{"compound": "SnP2S6", "space_group": "R3, #146", "method": "HSE06", "unit-cell volume (hexagonal axes, 27 atoms) [Å³]": 702.8}
{"compound": "GaP", "space_group": "P42/mnm", "method": "PBEsol", "unit cell volume [Å³]": 169.9, "number of atoms in the cell": 8}
{"compound": "Zr4GeC2As", "space_group": "P-6m2", "method": "PET-OMAD-S (machine-learned potential)", "volume of the conventional unit cell (8 atoms) [Å³]": 128.7}
{"compound": "SnIn2MnO6", "space_group": "R3, #146", "method": "PBEsol", "volume of the conventional unit cell (hexagonal axes) [Å³]": 369.9, "number of atoms in the cell": 30}
{"compound": "GaYCl6", "space_group": "Fm-3m, #225", "method": "PBEsol", "unit cell volume (32 atoms) [Å³]": 972.7, "volume per atom [Å³]": 30.40}
{"compound": "HfSi6C7", "space_group": "R3m, #160", "method": "SevenNet-0+D3(BJ) (machine-learned potential)", "unit-cell volume (hexagonal axes) [Å³]": 460.3, "number of atoms in the cell": 42}
{"compound": "AuRhMn2Sb2", "space_group": "P-4m2, #115", "method": "mBEEF", "conventional cell volume [Å³]": 119.3, "number of atoms in the cell": 6}
{"compound": "AlNiVSc", "space_group": "F-43m, #216", "method": "r²SCAN", "cell volume V (Z = 4) [Å³]": 240.6}
{"compound": "Al2GaAs3", "space_group": "P3m1, #156", "method": "r²SCAN", "unit cell volume (6 atoms) [Å³]": 137.0, "volume per atom [Å³]": 22.84}
{"compound": "TaW2MoSi8", "space_group": "Cmmm", "method": "r2SCAN+SOC", "unit cell volume (Z = 2) [Å³]": 327.5, "volume per atom [Å³]": 13.65}
{"compound": "TaNbWCu", "space_group": "P4mm", "method": "SevenNet-0 (machine-learned potential)", "volume of the conventional unit cell (Z = 1) [Å³]": 65.01}
{"compound": "SnIr3Sr2", "space_group": "R-3m, #166", "method": "r²SCAN", "volume of the conventional unit cell (hexagonal axes, 18 atoms) [Å³]": 368.5}